First-principles data

Task: estimate the PET-OMAD-S (machine-learned potential) result for Nb4AsP3 [P1, #1].
Answer: cell volume 127.9 Å³, number of atoms in the cell 8 and volume per atom 15.98 Å³

Task: estimate the HSEsol result for CdBeS2 [I-42d, #122].
Answer: cell volume (Z = 4) 296.3 Å³

Task: estimate the PET-MAD-S 1.6 (machine-learned potential) result for B2 ScCu [Pm-3m].
Answer: cell volume (2 atoms) 34.11 Å³

Task: estimate the HSE06 result for BaCa2Sn [Cmcm, #63].
Answer: cell volume 650.6 Å³, number of atoms in the cell 16 and volume per atom 40.66 Å³

Q: What does HSE06 give for Mg2ZnP2 [P3m1, #156]?
A: The cell volume (Z = 1) is 91.85 Å³ and the volume per atom is 18.37 Å³.

Task: estimate the PET-OMAD-S (machine-learned potential) result for Sn4S5SeTe2 [Cm, #8].
Answer: cell volume 612.5 Å³ and number of formula units Z 2

Q: What does HSE06 give for NbPd2Pt [P4/mmm]?
A: The cell volume (4 atoms) is 61.27 Å³ and the volume per atom is 15.32 Å³.

Q: What does HSE06 give for Ti6Zn2AlIn3 [I4mm, #107]?
A: The cell volume is 413.9 Å³ and the number of atoms in the cell is 24.

Task: estimate the r2SCAN result for Cs2Mg4SiF14 [C2/m].
Answer: cell volume 1130 Å³, number of formula units Z 4 and volume per atom 13.45 Å³

Task: estimate the MS1 result for BiSb3O8 [C2, #5].
Answer: cell volume (24 atoms) 318.0 Å³

Task: estimate the EAM (force field) result for PtAu4Cu3 [Pmmm, #47].
Answer: cell volume 117.5 Å³ and number of formula units Z 1

Q: What does LAK give for Ta2NbN3 [P-6m2, #187] (remark: doubtful: the pseudopotential, basis or grid may have caused an error)?
A: The cell volume (12 atoms) is 134.4 Å³.